Computed values

r2SCAN+rVV10 predicts that SnBi2As3 (I4/mmm, no. 139) has an optical reflectivity R at 450 nm of 89 %, an optical reflectivity R at 550 nm of 88 %, an optical reflectivity R at 633 nm of 88 % and an optical reflectivity R at 650 nm of 88 %.
r2SCAN predicts that nickel beryllide (Pm-3m, no. 221) has an optical reflectivity R at 450 nm of 54 %, an optical reflectivity R at 550 nm of 58 %, an optical reflectivity R at 633 nm of 58 % and an optical reflectivity R at 650 nm of 58 %.
r2SCAN gives Ca3Ni2Ga4 (C2/m, no. 12) an optical reflectivity R at 450 nm of 50 %, an optical reflectivity R at 550 nm of 56 %, an optical reflectivity R at 633 nm of 58 % and an optical reflectivity R at 650 nm of 58 %.
r2SCAN gives SrNi5Sb2 (Immm, no. 71) an optical reflectivity R at 450 nm of 40 %, an optical reflectivity R at 550 nm of 48 %, an optical reflectivity R at 633 nm of 57 % and an optical reflectivity R at 650 nm of 58 %.
r2SCAN gives TaWPd6 (Pmm2, no. 25) an optical reflectivity R at 450 nm of 58 %, an optical reflectivity R at 550 nm of 58 %, an optical reflectivity R at 633 nm of 57 % and an optical reflectivity R at 650 nm of 58 %.
r2SCAN gives Mg6InSn (P4/mmm) an optical reflectivity R at 450 nm of 77 %, an optical reflectivity R at 550 nm of 78 %, an optical reflectivity R at 633 nm of 77 % and an optical reflectivity R at 650 nm of 76 %.
r2SCAN predicts that CaYPtCu (F-43m, no. 216) has an optical reflectivity R at 450 nm of 34 %, an optical reflectivity R at 550 nm of 43 %, an optical reflectivity R at 633 nm of 51 % and an optical reflectivity R at 650 nm of 51 %.
r2SCAN gives Sr3Au3Ga8 (C2/m, no. 12) an optical reflectivity R at 450 nm of 60 %, an optical reflectivity R at 550 nm of 62 %, an optical reflectivity R at 633 nm of 66 % and an optical reflectivity R at 650 nm of 67 %.
r2SCAN predicts that cadmium selenide (Fm-3m, no. 225) has an optical reflectivity R at 450 nm of 36 %, an optical reflectivity R at 550 nm of 35 %, an optical reflectivity R at 633 nm of 32 % and an optical reflectivity R at 650 nm of 32 %.
r2SCAN gives Ag3Au4 (I4/mmm, no. 139) an optical reflectivity R at 450 nm of 52 %, an optical reflectivity R at 550 nm of 74 %, an optical reflectivity R at 633 nm of 88 % and an optical reflectivity R at 650 nm of 90 %.
r2SCAN+rVV10 gives La8Ir3PTe4 (R-3m, no. 166) an optical reflectivity R at 450 nm of 46 %, an optical reflectivity R at 550 nm of 39 %, an optical reflectivity R at 633 nm of 35 % and an optical reflectivity R at 650 nm of 34 %.
r2SCAN predicts that TlCu2S2 (I4/mmm, no. 139) has an optical reflectivity R at 450 nm of 24 %, an optical reflectivity R at 550 nm of 34 %, an optical reflectivity R at 633 nm of 27 % and an optical reflectivity R at 650 nm of 25 %.
r2SCAN gives HfCo2Zn (Fm-3m, no. 225) an optical reflectivity R at 450 nm of 52 %, an optical reflectivity R at 550 nm of 50 %, an optical reflectivity R at 633 nm of 54 % and an optical reflectivity R at 650 nm of 54 %.
r2SCAN gives Ca3Mg9Rh2 (Immm, no. 71) an optical reflectivity R at 450 nm of 64 %, an optical reflectivity R at 550 nm of 65 %, an optical reflectivity R at 633 nm of 71 % and an optical reflectivity R at 650 nm of 72 %.
r2SCAN predicts that ordered W0.75Mo0.25 (P4/mmm, no. 123) has an optical reflectivity R at 450 nm of 53 %, an optical reflectivity R at 550 nm of 56 %, an optical reflectivity R at 633 nm of 56 % and an optical reflectivity R at 650 nm of 56 %.
r2SCAN gives Ti2Zn2Al7 (C2/m, no. 12) an optical reflectivity R at 450 nm of 55 %, an optical reflectivity R at 550 nm of 56 %, an optical reflectivity R at 633 nm of 58 % and an optical reflectivity R at 650 nm of 58 %.
r2SCAN predicts that W2CoRh (P4/mmm, no. 123) has an optical reflectivity R at 450 nm of 56 %, an optical reflectivity R at 550 nm of 61 %, an optical reflectivity R at 633 nm of 61 % and an optical reflectivity R at 650 nm of 61 %.
r2SCAN predicts that CaLaPt (Amm2, no. 38) has an optical reflectivity R at 450 nm of 35 %, an optical reflectivity R at 550 nm of 49 %, an optical reflectivity R at 633 nm of 58 % and an optical reflectivity R at 650 nm of 59 %.
r2SCAN predicts that YPdPtAl (P63mc, no. 186) has an optical reflectivity R at 450 nm of 39 %, an optical reflectivity R at 550 nm of 47 %, an optical reflectivity R at 633 nm of 64 % and an optical reflectivity R at 650 nm of 65 %.
r2SCAN gives Sr2AlSi2 (C2/m, no. 12) an optical reflectivity R at 450 nm of 39 %, an optical reflectivity R at 550 nm of 40 %, an optical reflectivity R at 633 nm of 36 % and an optical reflectivity R at 650 nm of 35 %.
r2SCAN gives Nb2Ru5AlSi2 (P4/mbm, no. 127) an optical reflectivity R at 450 nm of 52 %, an optical reflectivity R at 550 nm of 49 %, an optical reflectivity R at 633 nm of 53 % and an optical reflectivity R at 650 nm of 53 %.
r2SCAN predicts that HfCu2Zn2 (Pmmn) has an optical reflectivity R at 450 nm of 43 %, an optical reflectivity R at 550 nm of 52 %, an optical reflectivity R at 633 nm of 59 % and an optical reflectivity R at 650 nm of 60 %.